Computed values

SrSeF (#12), (001) slab by r2SCAN+U => surface energy σ 0.2 J m⁻²